Calculated properties

[r2SCAN+U] Na₂FeRhO₆ (space group P2₁/c, no. 14): volume of the conventional unit cell = 209.8 Å³, number of atoms in the cell = 20, volume per atom = 10.49 Å³